Calculated properties

| formula | symmetry | functional | remark | result |
|---|---|---|---|---|
| HgCd3Te4 | P-43m | r2SCAN+rVV10 | - | elongation of the equilibrium shape 1; flatness of the equilibrium shape 1; mean surface energy of the equilibrium shape 0.34 J/m²; formation energy of a 5 nm particle -0.330 eV per atom; sphericity of the equilibrium shape 0.94 |
| NaTa11B4Bi2 | Pmm2 | DFT-r2SCAN | - | elongation of the equilibrium shape 1.09; flatness of the equilibrium shape 5.78; share of the equilibrium shape on its main form of face 76 %; mean surface energy of the equilibrium shape 0.71 J/m²; formation energy of a 5 nm particle -0.229 eV per atom; sphericity of the equilibrium shape 0.56 |
| PaFeSb2 | P4/nmm | r2SCAN+rVV10 | - | elongation of the equilibrium shape 1; flatness of the equilibrium shape 1.098; share of the equilibrium shape on its main form of face 37 %; mean surface energy of the equilibrium shape 1.15 J/m²; formation energy of a 5 nm particle -0.218 eV per atom; sphericity of the equilibrium shape 0.96 |
| Ba6Bi13Se26 | Pm | r2SCAN+rVV10 | - | elongation of the equilibrium shape 1.01; flatness of the equilibrium shape 1.09; share of the equilibrium shape on its main form of face 16 %; mean surface energy of the equilibrium shape 0.47 J/m²; formation energy of a 5 nm particle -0.855 eV per atom; sphericity of the equilibrium shape 0.93 |
| Sn2O3 | R-3 | DFT-r2SCAN | - | elongation of the equilibrium shape 1; share of the equilibrium shape on its main form of face 91 % |
| Pr11Ni4In9 | Cmmm | r2SCAN+rVV10 | - | elongation of the equilibrium shape 1.04; flatness of the equilibrium shape 1.01; share of the equilibrium shape on its main form of face 27 %; mean surface energy of the equilibrium shape 1.15 J/m²; formation energy of a 5 nm particle -0.330 eV per atom; sphericity of the equilibrium shape 0.95 |
| tetragonal tungsten bronze Ba3Ta5O15 | - | DFT-r2SCAN | with most of the surface rearranged | elongation of the equilibrium shape 1; flatness of the equilibrium shape 1.2; mean surface energy of the equilibrium shape 1.14 J/m²; formation energy of a 5 nm particle -3.135 eV per atom; sphericity of the equilibrium shape 0.91 |
| KBaAsO4 | Pnma | DFT-r2SCAN | - | elongation of the equilibrium shape 1.03; flatness of the equilibrium shape 1.202; share of the equilibrium shape on its main form of face 33 %; mean surface energy of the equilibrium shape 0.55 J/m²; formation energy of a 5 nm particle -2.225 eV per atom; sphericity of the equilibrium shape 0.94 |
| Zr3SnC | Cmcm | r2SCAN+rVV10 | - | elongation of the equilibrium shape 1.01; flatness of the equilibrium shape 1.152; share of the equilibrium shape on its main form of face 31 %; mean surface energy of the equilibrium shape 2.01 J/m²; formation energy of a 5 nm particle -0.516 eV per atom; sphericity of the equilibrium shape 0.93 |
| Ce2SeS | P4/mmm | r2SCAN+rVV10 | - | elongation of the equilibrium shape 1.04; flatness of the equilibrium shape 1; mean surface energy of the equilibrium shape 0.78 J/m²; formation energy of a 5 nm particle -2.031 eV per atom |
| BaScO3 | Pm-3m | DFT-r2SCAN | with most of the surface rearranged | elongation of the equilibrium shape 1; flatness of the equilibrium shape 1; mean surface energy of the equilibrium shape 0.805 J/m²; formation energy of a 5 nm particle -2.955 eV per atom; sphericity of the equilibrium shape 0.96 |
| PrHSe | P63/mmc | DFT-r2SCAN | - | elongation of the equilibrium shape 1.41; flatness of the equilibrium shape 1; share of the equilibrium shape on its main form of face 55 %; mean surface energy of the equilibrium shape 0.82 J/m²; formation energy of a 5 nm particle -1.540 eV per atom; sphericity of the equilibrium shape 0.93 |
| LiTlTe2 | I-42d | r2SCAN+rVV10 | - | elongation of the equilibrium shape 1.07; flatness of the equilibrium shape 1; share of the equilibrium shape on its main form of face 32 %; mean surface energy of the equilibrium shape 0.38 J/m²; formation energy of a 5 nm particle -0.415 eV per atom; sphericity of the equilibrium shape 0.96 |
| wolframite-type ScNbO4 | P2/c | DFT-r2SCAN | - | elongation of the equilibrium shape 1.22; flatness of the equilibrium shape 1.204; share of the equilibrium shape on its main form of face 23 %; mean surface energy of the equilibrium shape 1.16 J/m²; formation energy of a 5 nm particle -3.252 eV per atom; sphericity of the equilibrium shape 0.93 |
| ErNiP | P6_3/mmc | DFT-r2SCAN | - | elongation of the equilibrium shape 1; flatness of the equilibrium shape 1.082; mean surface energy of the equilibrium shape 1.57 J/m²; formation energy of a 5 nm particle -1.146 eV per atom; sphericity of the equilibrium shape 0.93 |
| Hf2SnC MAX phase | P6_3/mmc | DFT-r2SCAN | - | elongation of the equilibrium shape 1.17; flatness of the equilibrium shape 1; share of the equilibrium shape on its main form of face 42 %; mean surface energy of the equilibrium shape 1.82 J/m²; formation energy of a 5 nm particle -0.582 eV per atom; sphericity of the equilibrium shape 0.94 |
| Y3CuO | Cmcm | DFT-r2SCAN | - | elongation of the equilibrium shape 1.03; flatness of the equilibrium shape 1.012; share of the equilibrium shape on its main form of face 21 %; mean surface energy of the equilibrium shape 1.15 J/m²; formation energy of a 5 nm particle -1.166 eV per atom; sphericity of the equilibrium shape 0.97 |
| Zr3GaC2 | P63/mmc | DFT-r2SCAN | - | elongation of the equilibrium shape 1.15; flatness of the equilibrium shape 1; share of the equilibrium shape on its main form of face 51 %; mean surface energy of the equilibrium shape 2.04 J/m²; formation energy of a 5 nm particle -0.657 eV per atom; sphericity of the equilibrium shape 0.93 |